Calculations on Rb4BaU3O12 (Im-3m) with r2SCAN meta-GGA yield a computed smallest same-k valence-to-conduction gap with SOC of 1.71 eV. Calculations on tetragonal tungsten bronze K2LaTa5O15 with r2SCAN meta-GGA yield a modulus of the lanthanum nuclear quadrupole coupling e²Qq/h of 4.99 MHz and a max. NQR freq. (La) of 1.07 MHz. Calculations on n-type carriers in SrTe3O8 (P42/m) with r²SCAN + spin-orbit coupling yield a Seebeck coefficient at 600 K and a carrier concentration of 1e+18 cm⁻³ of -641 uV/K, a Seebeck coefficient at 600 K and a carrier concentration of 1e+19 cm⁻³ of -444 uV/K, a Seebeck coefficient at 600 K and a carrier concentration of 1e+20 cm⁻³ of -252 uV/K and a Seebeck coefficient at 600 K and a carrier concentration of 1e+21 cm⁻³ of -99 uV/K. With PET-OMat-S (machine-learned potential), we obtain for Hg3STe2 (P1) a formation enthalpy of -0.1 eV per atom. Calculations on Mg14ZnFeO16 (P4/mmm) with r²SCAN+U yield a me* (DOS) of 0.41 m_0, a Nc at room temperature of 6.6e+18 per cm³, an energy of the next same-spin conduction band above the lowest conduction band of 0.13 eV, a m*_DOS,h of 22 m_0, an effective density of states in the valence band at room temperature of 2.5e+21 per cm³ and a separation of the two highest valence bands in the VBM spin channel of 0.88 eV. Calculations on the (102) surface of Te2O5 (P21) (ending in TeO over 3 O, from the bulk band edges) with r2SCAN meta-GGA yield a surface ionisation energy of 7.3 eV. With r2SCAN meta-GGA, we obtain for BaIn2S2Se2 (Cccm) a reciprocal of the direction-averaged inverse hole effective mass of 0.725 m_0. With HSE06 hybrid DFT, we obtain for Ti2GeC (R3m) a volume of 13 Å³/atom.